Computed values

Within r2SCAN, La(HCO2)3 in R3m, #160 is found to have a maximum Pockels coefficient r_max of 3.94 pm/V, a largest EO figure of merit n³r of 19.6 pm/V and a max. EO figure of merit n³r/ε_r (ε_r parallel to the field) of 2.43 pm/V.
AgGaGeO4 in I-4, #82 was studied in r2SCAN, where its maximum Pockels coefficient r_max equals 1.27 pm/V, its largest EO figure of merit n³r equals 7.91 pm/V and its max. EO figure of merit n³r/ε_r (ε_r parallel to the field) equals 0.92 pm/V.